DFT results

Ta3ZrW2 (P4/mmm, No. 123), in the unit cell of Ta3NbW2 / HSE06 / lowest optical phonon frequency at Γ (imaginary shown as negative) 56.19 cm^-1
Y2Ir3ZnGe4 (P-4m2, No. 115) / r²SCAN / yttrium 4d density of states at the Fermi energy per eV per yttrium atom 0.60 / iridium 5d density of states at the Fermi energy per eV per iridium atom 0.56 / zinc 3d density of states at the Fermi energy per eV per zinc atom 0.019 / germanium 4s density of states at the Fermi energy per eV per germanium atom 0.025 / germanium 4p density of states at the Fermi energy per eV per germanium atom 0.32
K2ScTe3O12 (R-3m, No. 166) / r²SCAN / ρλ figure of merit along the worst transport axis 115 ×10⁻¹⁶ Ω m² / current spin polarisation P -100 %
Co4Ni6CuAg (I4/mmm, No. 139) / MACE-MPA-0 (machine-learned potential) / V/N 11.6 Å³/atom
YMn3Si2 (C2/m, No. 12) / r²SCAN / n(Y 4d) per atom summed over filled states 2.2 / occupied Y 4d band center relative to the Fermi level -2.44 eV / n(Mn 3d) per atom summed over filled states 5.7 / occupied Mn 3d band center relative to the Fermi level -2.75 eV / n(Si 3p) per atom summed over filled states 3.3 / occupied Si 3p band center relative to the Fermi level -3.34 eV
CsHg2AlTe4 (I222) / r²SCAN / Hill shear modulus 7.40 GPa / VRH Young's modulus 18.56 GPa / Poisson's ratio ν_H in the Hill approximation 0.255 / polycrystalline longitudinal elastic wave velocity v_l 2.016 km s⁻¹ / aggregate shear-wave velocity V_S 1.157 km s⁻¹
cubic monocalcium silicate perovskite (Pm-3m, No. 221), (110) plane strained biaxially by +4.5%, remaining dimensions unchanged / GGA-PBEsol / strain energy E_s 59.85 meV/atom / average in-plane normal stress (+ tensile, − compressive) 21.07 GPa
NbWGe2Si2 (C2/m, No. 12), external pressure of 5 GPa / r²SCAN / theoretical electronic band gap 0.00 eV